Computed values

Within r2SCAN+U+rVV10, C₁₂H₄₄Cl₂MnN₈O₁₀ [P1̄, triclinic] is found to have a μ_0M of 0.088 T.
BiCu₂F₆ [C2/m, monoclinic] was studied in r2SCAN meta-GGA, where its μ_0M equals 0.091 T and its spin polarisation P(E_F) equals -100 %.
Within r2SCAN+U, La5Ti4O15 [P21/c] is found to have a μ_0M of 0.039 T.
Mn2Bi3 [R-3c] was studied in r2SCAN meta-GGA, where its μ_0M equals 0.62 T and its spin polarisation P(E_F) equals -24 %.
Within r2SCAN meta-GGA, Fe₃V₅ [P4/mmm, tetragonal] is found to have a μ_0M of 0.10 T and a spin polarisation P(E_F) of 2 %.
Ce3Ru4Ge13 [P42mc] was studied in r2SCAN meta-GGA, where its μ_0M equals 0.014 T and its spin polarisation P(E_F) equals -13 %.
As measured, Ni0.6Co0.4 (alloy, fcc, Fm-3m) has a saturation magnetisation of 1.16 T. Within r2SCAN meta-GGA, Co₂Ni₃ [R3̄m, rhombohedral] is found to have a μ_0M of 1.29 T and a spin polarisation P(E_F) of -72 %.
Ce₂RaTe₃ [P3̄m1, trigonal] was studied in r2SCAN+rVV10, where its μ_0M equals 0.14 T and its spin polarisation P(E_F) equals 55 %.
Within r2SCAN meta-GGA, Co₄CuGa₁₁ [P2/m, monoclinic] is found to have a μ_0M of 0.080 T and a spin polarisation P(E_F) of -28 %.
AlInLa [Pnma, orthorhombic] was studied in r2SCAN meta-GGA, where its μ_0M equals 0.066 T and its spin polarisation P(E_F) equals -8 %.
CeNa₄S₈Y₃ [R3̄m, rhombohedral] was studied in r2SCAN meta-GGA, where its μ_0M equals 0.031 T.
HfVPd14 [P4/mmm] was studied in r2SCAN meta-GGA, where its μ_0M equals 0.070 T and its spin polarisation P(E_F) equals 15 %.
Within r2SCAN meta-GGA, CuIn₂Ni₅ [Pbam, orthorhombic] is found to have a μ_0M of 0.079 T and a spin polarisation P(E_F) of -56 %.
Co₄Si [I4/m, tetragonal] was studied in r2SCAN meta-GGA, where its μ_0M equals 1.37 T and its spin polarisation P(E_F) equals -50 %.
Ir₂Pt₆Rh [Fmmm, orthorhombic] was studied in r2SCAN meta-GGA, where its μ_0M equals 0.32 T and its spin polarisation P(E_F) equals 15 %.
Yb3Co2H12 [P-3m1] was studied in r2SCAN meta-GGA, where its μ_0M equals 0.002 T and its spin polarisation P(E_F) equals -84 %.
Within r2SCAN meta-GGA, Ti2NbSn [Ama2] is found to have a μ_0M of 0.25 T and a spin polarisation P(E_F) of 20 %.
Fe₁₃Si₂ [P1̄, triclinic] was studied in r2SCAN meta-GGA, where its μ_0M equals 2.20 T and its spin polarisation P(E_F) equals -21 %.
Within r2SCAN meta-GGA, Pt₃Rh₃V₂ [P6̄m2, hexagonal] is found to have a μ_0M of 0.015 T and a spin polarisation P(E_F) of 16 %.
Np₃Rb₃S₈Zr [R3̄m, rhombohedral] was studied in r2SCAN+rVV10, where its μ_0M equals 0.32 T.
Within r2SCAN meta-GGA, Mg3HfCo8 [R3m] is found to have a μ_0M of 0.88 T and a spin polarisation P(E_F) of -61 %.
Within r2SCAN meta-GGA, AlCrIrV [F4̄3m, cubic] is found to have a μ_0M of 0.22 T and a spin polarisation P(E_F) of -100 %.
Within r2SCAN meta-GGA, B₆Cr₂Sc [P6/mmm, hexagonal] is found to have a μ_0M of 0.52 T and a spin polarisation P(E_F) of 42 %.
Within r2SCAN+U, CeCo₃F₁₂Na₂ [R3̄m, rhombohedral] is found to have a μ_0M of 0.12 T.